DFT results

Calculations on VAlO4 (space group C2/m) with r2SCANh yield a total magnetic moment of 0.00 μB/formula unit.
Calculations on Pt3Mn (space group I4/mmm) with r²SCAN yield a net moment of 0.00 μB/formula unit.
With r2SCAN+rVV10, we obtain for BeOHF (space group Pna21) a total spin moment per formula unit of 0.00 μB.
With HSE, we obtain for ReTaBaNaO6 (space group P63mc) a net magnetic moment of 0.00 μB/formula unit.